DFT results

Compound	Symmetry	System	Theory	Remark	Result	experiment
P-3m1 HfS2(0001) on C2/m MnPS3(001)	-	-	r2SCAN+rVV10 with HSE06 band edges	-	valence band offset E_v(HfS2) − E_v(MnPS3) 0.186 eV; conduction band offset E_c(HfS2) − E_c(MnPS3) -0.955 eV	-
strontium palladium oxide (SrPdO3)	C2/m, No. 12	-	PBEsol0	-	computed lowest direct bandgap 4.160 eV	-
lithium aluminum selenide	I-42d, No. 122	-	BEEF-vdW	-	electron band mass 0.27 m₀	-
strontium palladium tin oxide (Sr2PdSn2O8)	C2/m, No. 12	-	DFT (r2SCAN)	-	vibrational frequency with the highest IR intensity 463 cm-1; intensity of the strongest infrared line 1979 km/mol; infrared intensity sum 7340 km/mol; highest polar LO phonon frequency 658 cm-1	-
scandium cobalt iron germanide (ScCoFeGe2)	I-4m2, No. 119	zinc incorporated on the iron sublattice, 1 in 5	BEEF-vdW	doubtful: it includes the strain energy of another functional's geometry	energy of substitution 0.56 eV	-
palladium platinum telluride (PdPtTe4)	P2/m, No. 10	-	r2SCAN+rVV10	metallic, and in good metals electrons carry most of the heat	B/G 1.83; v_l 3.36 km s⁻¹; transverse wave speed c_T 1.89 km s⁻¹; Debye sound velocity v_D 2.10 km s⁻¹; Debye temperature (Θ_D) 215 K; minimum phonon thermal conductivity 0.47 W m⁻¹ K⁻¹	-
VTa8 intermetallic	I4/mmm, No. 139	on the lattice of VMo8	PET-OMAD-S (machine-learned potential)	-	second-order elastic constant C44 51.77 GPa; polycrystalline Poisson's ratio ν (Hill average) 0.420; longitudinal wave velocity of the polycrystalline aggregate 4.423 km s⁻¹; shear sound speed (polycrystalline) 1.640 km s⁻¹; Debye temperature from elastic constants 224.4 K	-
lutetium molybdenum oxide (Lu2MoO6)	C2/c, No. 15	-	r2SCAN shifted to the HSE06 gap	-	real part of the refractive index for E ∥ b at 589 nm 2.17; n (λ = 589 nm, E at 11° to c) 2.25; n (λ = 589 nm, E at 30° to a) 2.30	-
CaSb4Te7	P-3m1, No. 164	hole transport	HSE06 with spin–orbit coupling	-	Seebeck coefficient α for a doping density of 1e+18/cm³ at 300 K 241 μV/K; Seebeck coefficient α for a doping density of 1e+19/cm³ at 300 K 121 μV/K; Seebeck coefficient α for a doping density of 1e+20/cm³ at 300 K 73 μV/K	-
FeB2O4	P-1, No. 2	-	r2SCAN+U	without LO-TO splitting	highest optical phonon frequency at Γ 1126 cm-1	-
lanthanum sulfide	Pnma, No. 62	-	r2SCAN with spin–orbit coupling	The undoped crystal's own electrons and holes change the coefficient by 10 μV/K or more up to 10¹⁸ per cm³ at 900 K, and the second set's often at heavier doping and lower temperature too. Those values hang on the gap, and on giving electrons and holes the same relaxation time. r2SCAN usually makes a gap too narrow. HSE06 gives these bands a gap of 1.68 eV	intrinsic σ/τ along the a axis at 900 K 0.0029 ×10¹⁸ per Ω m s; b-axis electrical conductivity per relaxation time σ/τ of the undoped material at 900 K 0.0027 ×10¹⁸ per Ω m s; ratio of c-axis electrical conductivity to relaxation time at 900 K without doping 0.0026 ×10¹⁸ per Ω m s	-
Mn2Au4Zn3	C2/m	-	DFT (r2SCAN)	-	Mn 3d contribution to N(E_F) in states per eV per Mn atom 0.48; Au 5d contribution to N(E_F) in states per eV per Au atom 0.088; Zn 3d contribution to N(E_F) in states per eV per Zn atom 0.007	-
calcium metaniobate	Pbam, No. 55	-	DFT (r2SCAN)	-	calcium electric field gradient (V_zz) 5.10 ×10²¹ V/m²; EFG asymmetry (Ca) 0.06; magnitude of e²qQ/h at the Ca site 5.03 MHz; highest nuclear quadrupole resonance frequency of calcium 1.08 MHz; niobium electric field gradient (V_zz) 5.37 ×10²¹ V/m²; EFG asymmetry (Nb) 0.80	-
ruthenium gallium germanide (Ru5Ga4Ge)	P4/mmm, No. 123	-	DFT (r2SCAN)	-	real part of the dielectric function at 633 nm 2.1; imaginary part of the dielectric function at 633 nm 6.0	-
sodium thallium lanthanum iodide (Na2TlLaI6)	R3, No. 146	-	r2SCAN+rVV10	-	average QTAIM charge of Na 0.87 e; average QTAIM charge of Tl 0.62 e; average QTAIM charge of La 1.90 e; average QTAIM charge of I -0.71 e	-
CuGe3	P63/mmc	-	DFT (r2SCAN)	-	D_calc 5.89 g cm⁻³; decomposition energy (negative if stable) 279 meV per atom; cohesion energy 3.60 eV per atom; DOS(E_F) 0.27 per eV per atom	-
LaMg2Cu2 intermetallic	C2/m, No. 12	-	DFT (r2SCAN)	metallic, and in good metals electrons carry most of the heat	B/G 2.38; v_l 4.26 km s⁻¹; transverse wave speed c_T 2.21 km s⁻¹; Debye sound velocity v_D 2.48 km s⁻¹; Debye temperature (Θ_D) 264 K; minimum phonon thermal conductivity 0.62 W m⁻¹ K⁻¹	-
ilmenite-type cadmium metastannate	-	-	HSEsol+SOC	-	volume 12.6 A^3/atom	-
r-boron nitride	R3m, No. 160	at 600 K	r2SCAN+rVV10	-	median phonon mean free path for heat conduction 32 nm; median group speed of heat-conducting phonon modes 11 km s⁻¹; median lifetime of heat-carrying phonons 2.7 ps	-
BaNiZn3 intermetallic	Pm-3m, No. 221	-	DFT (r2SCAN)	-	Ba 5p orbital occupancy per atom 6.0; occupied Ba 5p band center relative to the Fermi level -14.05 eV; Ni 3d orbital occupancy per atom 9.1; occupied Ni 3d band center relative to the Fermi level -2.00 eV; Zn 3d orbital occupancy per atom 10; occupied Zn 3d band center relative to the Fermi level -7.26 eV	-
ilmenite-type lithium niobate	R-3, No. 148	-	MACE-MPA-0 (machine-learned potential)	-	incompressibility 75 GPa	LiNbO3 (trigonal, R3c): bulk modulus = 114.9 GPa (single crystal, 293 K, Hill average of single-crystal constants, adiabatic, resonance)
RuSbO4	P21/c	-	DFT (r2SCAN)	-	convex hull distance ΔE_hull 0.0 meV per atom; cohesion energy 4.72 eV per atom; D_calc 7.04 g cm⁻³; formation energy per atom including spin-orbit coupling -1.345 eV per atom	-
CsLiSnBr6	P312	-	r2SCAN with spin–orbit coupling	-	SOC-induced valence-band spin splitting 10 meV; conduction band spin-splitting energy 0.00 meV	-
Sc5IrAu4 intermetallic	P4/mmm, No. 123	-	DFT (r2SCAN)	-	optical reflectivity R at 450 nm 27 %; optical reflectivity R at 550 nm 32 %; optical reflectivity R at 633 nm 51 %; optical reflectivity R at 650 nm 54 %	-